Calculated properties

crystal & symmetry & theory & result \\
\hline
tetragonal BaNbAuAs2 & No. 119 & AM05 & cell volume V (10 atoms) 232.3 Å³; volume per atom 23.23 Å³ \\
cubic YLi4Ag & No. 216 & WC & cell volume V 433.6 Å³; number of atoms in the cell 24 \\
LiAg2VO4 & I4/mmm & r²SCAN & cell volume V (Z = 4) 453.4 Å³ \\
diamond cubic Si & Fd-3m & r²SCAN & cell volume V (8 atoms) 161.8 Å³; volume per atom 20.23 Å³ \\
cubic ZrPdAgTl & No. 216 & SevenNet-0 (machine-learned potential) & cell volume V 311.0 Å³; number of formula units Z 4; volume per atom 19.44 Å³ \\
LiAgGa2S4 & I-4 & GGA-PBE & cell volume V (Z = 2) 341.1 Å³ \\
monoclinic RuRh & No. 5 & GGA-PBEsol & cell volume V (12 atoms) 160.9 Å³; volume per atom 13.41 Å³ \\
cubic LiH & No. 225 & PW91 & cell volume V 64.67 Å³; number of atoms in the cell 8; volume per atom 8.084 Å³ \\